{"formula": "RuTaO4", "sg": "#65", "xc": "CHGNet 0.3.0 (machine-learned potential)", "frequency of the lowest Γ-point optical mode (negative values denote imaginary frequencies) [cm-1]": -89.00}
{"formula": "Ag6BaP2", "sg": "#123", "xc": "r2SCAN-L", "density of states within about 0.4 eV of the Fermi energy [states/eV per atom]": 0.256}
{"formula": "barium zirconium borate", "sg": "#148", "case": "missing O atom, in the growth that favours it most", "xc": "r2SCAN with HSE06 band edges", "remark": "further charges may be stable", "formation energy E_f of the defect with charge +2 for a Fermi level at the top of the valence band [eV]": -4.63, "formation energy E_f of the defect with charge +1 for a Fermi level at the top of the valence band [eV]": -1.27, "formation energy E_f of the defect with charge 0 for a Fermi level at the top of the valence band [eV]": 2.02, "formation energy E_f of the defect with charge -1 for a Fermi level at the top of the valence band [eV]": 7.22, "formation energy E_f of the defect with charge -2 for a Fermi level at the top of the valence band [eV]": 12.95}
{"formula": "PuBrCl", "sg": "#156", "xc": "r2SCAN+rVV10", "distance between the nearest plutonium and chlorine atoms [Å]": 2.82, "distance between the nearest plutonium and bromine atoms [Å]": 2.94}
{"formula": "cerium oxyfluoride", "sg": "#194", "xc": "DFT-PBEsol", "mass per unit volume [g/cm³]": 7.448, "mean distance to the closest neighbouring atom [Å]": 2.409, "unit-cell edge length a [Å]": 3.923, "lattice constant c [Å]": 5.860, "⟨d⟩ from the O site to its 12 NNs [Å]": 2.697}
{"formula": "Ir3RuNa4Ge4", "sg": "#111", "xc": "DFT-r2SCAN", "shear modulus G [GPa]": 31, "tensile modulus [GPa]": 78}
{"formula": "L10 iron palladium", "case": "(100) surface plane, top layer Fe, then Pd", "xc": "DFT-r2SCAN", "E_vac − EF [eV]": 3.9}
{"formula": "hexagonal Mn3Ge", "sg": "#194", "xc": "DFT-r2SCAN", "average phonon frequency of the Mn atoms [cm-1]": 178, "average phonon frequency of the Ge atoms [cm-1]": 165}
{"formula": "IGZO", "sg": "#10", "case": "missing O atom neighboring a N substitutional on O, an ordered alloy", "xc": "DFT-HSE06", "complex binding energy (EF = Ev + Eg/2, positive means attraction) [eV]": 0.42, "complex binding energy (n-type limit, EF = Ec, positive means attraction) [eV]": 0.37, "complex binding energy (neutral pair from neutral constituents, positive means attraction) [eV]": 1.01}
{"formula": "PtPb2CaO6", "sg": "#65", "xc": "DFT-r2SCAN", "theoretical band gap [eV]": 0.0}
{"formula": "LaAu2In", "sg": "P63/mmc", "xc": "DFT-r2SCAN", "real permittivity ε′ at 633 nm": -4.3, "absorptive part ε2 of the complex permittivity for 633 nm light": 12}
{"formula": "PtCo8Rh2", "sg": "#12", "xc": "DFT-PBEsol", "density of states within about 0.4 eV of the Fermi energy [states/eV per atom]": 1.299, "near-EF spin polarization [%]": -35.37, "maximum local spin moment [μB]": 1.751}
{"formula": "Fe3Ni3Sb4", "sg": "P4/mmm", "xc": "r2SCAN+rVV10", "ΔHf [eV atom⁻¹]": 0.1}
{"formula": "Ga2MgAs2S4", "sg": "#166", "xc": "r2SCAN+rVV10", "net spin moment [μ_B/atom]": 0.0}
{"formula": "Al5Ag2", "sg": "#12", "xc": "DFT-r2SCAN", "distance between the nearest silver and aluminum atoms [Å]": 2.79, "shortest Al–Al distance [Å]": 2.81}
{"formula": "NiY4Sb", "sg": "#11", "xc": "DFT-r2SCAN", "N(EF) with SOC [per eV per atom]": 0.60}
{"formula": "PbRbCsS2", "sg": "#12", "xc": "r2SCAN+rVV10 shifted to the HSE06 gap", "theoretical absorption onset relative to the band gap [eV]": 0.31, "photon energy at which the direct absorption coefficient reaches 10 μm⁻¹ [eV]": 3.52, "direct-transition absorption coefficient α(589 nm) [per μm]": 4.0, "theoretical maximum power conversion efficiency of a 0.5 μm thick solar cell from direct absorption [%]": 19.8}
{"formula": "NbO5As", "sg": "#33", "xc": "DFT-r2SCAN", "incompressibility [GPa]": 56}
{"formula": "Zn3P2S8", "sg": "P-4n2", "xc": "DFT-r2SCAN", "single-crystal elastic constant C11 [GPa]": 61.3, "single-crystal elastic constant C12 [GPa]": 20.4, "single-crystal elastic constant C13 [GPa]": 36.4, "single-crystal elastic constant C33 [GPa]": 61.3, "single-crystal elastic constant C44 [GPa]": 35.3, "single-crystal elastic constant C66 [GPa]": 23.5}
{"formula": "Al9Pd3Ba2", "sg": "#15", "xc": "DFT-r2SCAN", "partial DOS of Ba 5d states at EF per eV and Ba atom": 0.44, "partial DOS of Pd 4d states at EF per eV and Pd atom": 0.084, "partial DOS of Al 3p states at EF per eV and Al atom": 0.18}
{"formula": "La3P2S", "sg": "#164", "xc": "WC", "density of states within about 0.2 eV of the Fermi energy [states/eV per atom]": 0.318}
{"formula": "Cd3HgTe4", "sg": "#121", "case": "(001) surface plane, top layer a half layer of Cd, then 2 Te, from the bulk band edges", "xc": "DFT-HSE06", "E_vac − E_VBM [eV]": 5.4}
{"formula": "tetragonal Ta2Si (211) on tetragonal Y2BiO2 (001)", "xc": "r2SCAN+rVV10", "separation work [J/m^2]": 2.66, "shortest nearest-neighbor distance across the interface [Å]": 3.00, "Φ(film) − Φ(substrate) [eV]": 0.457}
{"formula": "Mo6MnTe6", "sg": "#12", "xc": "r2SCAN+rVV10", "single-crystal elastic constant C44 [GPa]": 4.4, "single-crystal elastic constant C55 [GPa]": 21.5, "single-crystal elastic constant C66 [GPa]": 20.1, "single-crystal elastic constant C15 [GPa]": 0.9, "single-crystal elastic constant C25 [GPa]": -1.0, "single-crystal elastic constant C35 [GPa]": -2.6}